Calculated properties

Compound	Symmetry	Theory	Remark	Total magnetic moment [μB per formula unit]
Ag5CoO4	Pmn21	r2SCAN meta-GGA	-	0.00
iron indium rhodium oxide Fe3InRh2O9	R-3c	r2SCAN+U	-	0.00
rubidium tantalum nitride RbTaN2	R-3m	r2SCAN meta-GGA	-	0.00
Ni3Li	Pm-3m	r2SCAN meta-GGA	-	1.60
ScB3O6	R3	r2SCAN meta-GGA	-	0.00
Ba2Sr4PbSnO2	Cmmm	r2SCAN+rVV10	-	0.00
Ni-Rh-Be compound Ni2RhBe3	P4/mmm	r2SCAN meta-GGA	-	0.00
RbOCN	Pnma	r2SCAN meta-GGA	-	0.00
NiPt	P2/m	vdW-DF2	-	0.88
lithium molybdenum fluoride LiMoF6	Fm-3m	r2SCAN meta-GGA	-	1.00
niobium cobalt boride Nb3Co5B2	P4/mbm	r2SCAN meta-GGA	the magnetic order is undecided	5.99
Zr4GeTe5	C2/m	r2SCAN+rVV10	-	0.00
Mg2Ni2In	P4/mbm	r2SCAN meta-GGA	-	0.00
In4As3N	P-43m	r2SCAN meta-GGA	-	0.00
Na-Pt-In compound Na2PtIn	F-43m	r2SCAN meta-GGA	-	0.00
Ni-Zn compound Ni3Zn	Pm-3m	r2SCAN meta-GGA	-	1.46
Ru(Se2O5)(SeO4)	Cc	r2SCAN meta-GGA	-	0.00
YAu4P2F	Cmmm	r2SCAN+rVV10	-	0.00
Hf-W-Ni-Cu compound Hf3W2NiCu3	I4mm	r2SCAN meta-GGA	-	0.00
Rb2SrCr2O8	R-3m	r2SCAN meta-GGA	-	0.00
molybdenum iron cobalt boride Mo6FeCo2B6	Immm	r2SCAN meta-GGA	-	0.00
Fe2SeTe	P-3m1	SCAN	another spin order may be lower	5.41
zirconium aluminum carbide Zr3Al3C	Fd-3m	r2SCAN meta-GGA	-	0.00
Co2Cu3Pt3	Pm	DFT (PBEsol)	another spin order may be lower	4.12